Within PBEsol+DMFT, the (001) face of Ir6CoGa5 (Immm) (film thickness 6.4 Å) is found to have an electronic heat capacity coefficient of 31.24 mJ/(mol K²). Nb2PdGa3 (P6_3/mmc) was studied in r²SCAN, where its E above hull equals 0.0 meV/atom, its crystal binding energy relative to isolated atoms equals 4.75 eV per atom, its DOS at E_F equals 0.27 per eV per atom, its bare Sommerfeld coefficient equals 3.84 mJ/(mol K²) and its density ρ equals 9.00 g/cm³.